Task: estimate the rev-vdW-DF2 result for wurtzite NH4F.
Answer: volume of the unit cell (Z = 2) 123.7 Å³ and volume per atom 10.31 Å³

Task: estimate the DFT (PBE) result for monoclinic PdNi3Si4 (space group Pm).
Answer: unit cell volume (8 atoms) 103.7 Å³

Task: estimate the r²SCAN+rVV10 result for SeS (space group C2).
Answer: conventional cell volume (Z = 12) 618.2 Å³ and volume per atom 25.76 Å³

Q: What does AM05 give for orthorhombic HfV2O (space group Cmmm)?
A: The cell volume V is 102.6 Å³ and the number of formula units Z is 2.

Q: What does DFT-LDA give for Tl2SbBi (space group P-4m2)?
A: The volume of the unit cell (Z = 1) is 148.5 Å³.

Q: What does r²SCAN+rVV10 give for monoclinic Cs2WS4 (space group P21/m)?
A: The volume of the conventional unit cell is 465.6 Å³ and the number of atoms in the cell is 14.

Q: What does PET-OMAD-S (machine-learned potential) give for cubic PdSeS (space group P213)?
A: The cell volume (Z = 4) is 216.7 Å³.

Q: What does r²SCAN+rVV10 give for Zr2CoNiPb2 (space group P-4m2)?
A: The unit cell volume (Z = 1) is 118.8 Å³.

Q: What does r²SCAN+rVV10 give for orthorhombic Tl2CuVS4 (space group Fddd)?
A: The volume of the conventional unit cell is 1530 Å³ and the number of formula units Z is 8.

Q: What does HSE06 hybrid DFT give for cubic HgCd3As2I3 (space group Pa-3)?
A: The conventional cell volume (72 atoms) is 2289 Å³ and the volume per atom is 31.79 Å³.

Q: What does PET-OMat-S (machine-learned potential) give for cubic Mn (space group Im-3m)?
A: The volume of the conventional unit cell (2 atoms) is 22.62 Å³ and the volume per atom is 11.31 Å³.

Task: estimate the r2SCAN meta-GGA result for orthorhombic ScWFe (space group Imma) (remark: doubtful).
Answer: volume of the conventional unit cell 195.9 Å³ and number of atoms in the cell 12

Task: estimate the r²SCAN+rVV10 result for orthorhombic Ba3TaAs3O (space group Pnma).
Answer: conventional cell volume (32 atoms) 1012 Å³

Task: estimate the DFT (PBE) result for cubic Li3Cd (space group Fm-3m).
Answer: cell volume (16 atoms) 294.3 Å³

Q: What does DFT (PBEsol) give for hexagonal Pd2Si?
A: The unit cell volume is 124.8 Å³, the number of atoms in the cell is 9 and the volume per atom is 13.87 Å³.

Task: estimate the DFT (PBE) result for Nd3Mn2Ga5Sn4 (space group Immm).
Answer: conventional cell volume (Z = 2) 615.7 Å³

Q: What does r2SCAN meta-GGA give for In2Ti3TeO12 (space group P1)?
A: The unit-cell volume (Z = 1) is 203.0 Å³.

Task: estimate the HISS result for tetragonal Zr4FeNi (space group I422).
Answer: unit-cell volume (Z = 2) 224.7 Å³

Q: What does PET-OMAD-S (machine-learned potential) give for monoclinic InAlTe3 (space group P21/c)?
A: The cell volume is 662.1 Å³, the number of formula units Z is 4 and the volume per atom is 33.10 Å³.

Q: What does r2SCAN meta-GGA give for tetragonal Li2CuVS4 (space group I-42m)?
A: The volume of the unit cell is 308.5 Å³ and the number of atoms in the cell is 16.

Q: What does LAK give for orthorhombic Ba4Ru3O10 (space group Cmce)?
A: The cell volume is 1049 Å³, the number of atoms in the cell is 68 and the volume per atom is 15.42 Å³.

Q: What does r2SCAN meta-GGA give for monoclinic TiRh3Al2 (space group C2/m)?
A: The unit cell volume (24 atoms) is 330.2 Å³.

Q: What does r2SCAN meta-GGA give for rhombohedral RbReCl6 (space group R-3)?
A: The volume of the conventional unit cell (hexagonal axes) is 649.9 Å³ and the number of formula units Z is 3.

Task: estimate the r2SCAN meta-GGA result for hexagonal Ti5Ta (space group P-62m).
Answer: unit-cell volume 104.9 Å³ and number of atoms in the cell 6

Q: What does r²SCAN0 give for orthorhombic TmFeO3?
A: The unit cell volume (Z = 4) is 215.2 Å³.

Task: estimate the HSE06 hybrid DFT result for rhombohedral Ba2SrMnReO8 (space group R3m).
Answer: unit cell volume (hexagonal axes, Z = 3) 622.9 Å³

Task: estimate the HSE06 hybrid DFT result for Pb2LaTaO6 (space group R-3).
Answer: conventional cell volume (hexagonal axes, Z = 3) 466.7 Å³

Q: What does HSE06 hybrid DFT give for monoclinic ThTlTe2Br (space group P21/m)?
A: The volume of the unit cell (10 atoms) is 408.2 Å³.

Q: What does r²SCAN+rVV10 give for cubic TiRuCoAl (space group F-43m)?
A: The cell volume is 205.7 Å³ and the number of formula units Z is 4.

Task: estimate the r2SCAN meta-GGA result for rhombohedral Ba5Fe11O20(BO3) (space group R3).
Answer: cell volume V (hexagonal axes, 120 atoms) 1747 Å³

Q: What does r2SCAN meta-GGA give for tetragonal TaAu (space group P4/mmm)?
A: The unit cell volume is 34.64 Å³ and the number of formula units Z is 1.

Q: What does DFT (PBE) give for beta-Si3N4?
A: The volume of the conventional unit cell is 148.9 Å³ and the number of atoms in the cell is 14.